Computed values

Task: estimate the AM05 result for Sr$_4$SbAsBr$_2$ (space group P2$_1$/m).
Answer: CBM effective mass 0.23 m_e